| compound | functional | remark | p-type Schottky barrier height [eV] |
|---|---|---|---|
| AgCd electrode on a-SiO$_2$ | r2SCAN with HSE06 band edges | a learned potential made the glass; doubtful | 5.38 |
| crystalline Nb$_3$TaC$_4$ electrode on a-HfO$_2$, interfacial oxygen 4.5 nm⁻² | r2SCAN with HSE06 band edges | a learned potential made the glass; doubtful | 3.96 |
| titanium disilicide (010) [Cmcm] contact on monoclinic Bi$_2$In$_4$S$_9$(100) | r2SCAN+rVV10 with HSE06 band edges | this method failed a lab check: a barrier's change between two metals on one substrate | 2.10 |
| crystalline Al$_3$Cr electrode on a-HfO$_2$ | r2SCAN with HSE06 band edges | a learned potential made the glass; doubtful | 4.209 |
| crystalline CuNi electrode on a-HfSiO$_4$, interfacial oxygen 2 nm⁻² | r2SCAN with HSE06 band edges | a learned potential made the glass; doubtful | 3.504 |
| crystalline Zr3MoN4 on amorphous Al2O3 with 7 O/nm² between them | r2SCAN with HSE06 band edges | a learned potential made the glass; doubtful | 3.091 |